{"formula": "Sr2CaPt7Al2", "sg": "R-3m", "xc": "r2SCAN meta-GGA", "perceptual lightness L*": 81, "a*": -3, "b*": 1, "chroma (C*ab)": 3}
{"formula": "Ca2CoZnC", "sg": "P4/mmm", "xc": "r2SCAN meta-GGA", "perceptual lightness L*": 77, "a*": -3, "b*": 0.00, "chroma (C*ab)": 3}
{"formula": "Ir8PdZnB6", "sg": "Pmmm", "xc": "r2SCAN meta-GGA", "perceptual lightness L*": 73, "a*": 2, "b*": -1, "chroma (C*ab)": 2}
{"formula": "Ba2SrLaSe4", "sg": "P2/m", "xc": "r2SCAN+rVV10", "perceptual lightness L*": 38, "a*": -2, "b*": -13, "chroma (C*ab)": 13}
{"formula": "La2PtCu2", "sg": "C2/m", "xc": "r2SCAN meta-GGA", "perceptual lightness L*": 74, "a*": 7, "b*": 6, "chroma (C*ab)": 9}
{"formula": "Zr3Te4", "sg": "P6_3/m", "xc": "r2SCAN+rVV10", "perceptual lightness L*": 64, "a*": 3, "b*": 4, "chroma (C*ab)": 5}
{"formula": "CoGaGe", "sg": "F-43m", "xc": "r2SCAN meta-GGA", "perceptual lightness L*": 74, "a*": 0.00, "b*": -1, "chroma (C*ab)": 1}
{"formula": "Ti6ZnSb2", "sg": "P-62m", "xc": "r2SCAN meta-GGA", "perceptual lightness L*": 76, "a*": 4, "b*": 0.00, "chroma (C*ab)": 4}
{"formula": "HfPd2Au4", "sg": "C2/m", "xc": "r2SCAN meta-GGA", "perceptual lightness L*": 78, "a*": 0.00, "b*": 4, "chroma (C*ab)": 4}
{"formula": "Mg3NbPd4", "sg": "P4/mmm", "xc": "r2SCAN meta-GGA", "perceptual lightness L*": 82, "a*": -4, "b*": 6, "chroma (C*ab)": 7}
{"formula": "Hf2CoZn", "sg": "P4/mmm", "xc": "r2SCAN meta-GGA", "perceptual lightness L*": 76, "a*": 3, "b*": 1, "chroma (C*ab)": 3}
{"formula": "Ag5SF5", "sg": "C2/m", "xc": "r2SCAN meta-GGA", "perceptual lightness L*": 64, "a*": 0.00, "b*": 42, "chroma (C*ab)": 42}